Crystal; Space group; Theory; Quadrupole coupling size (Nb) [MHz]; Highest NQR line (Nb) [MHz]; Field gradient Vzz (Te) [×10²¹ V/m²]; Field gradient's asymmetry (Te)
NbTi₂Te; No. 123; DFT (r2SCAN); 121; 20.1; 11.0; 0.00